First-principles data

cubic Co₃ZnC (Pm3̄m, #221) by hybrid DFT (HSE06) (remark: doubtful) -> cell volume (Z = 1) 55.72 Å³, volume per atom 11.14 Å³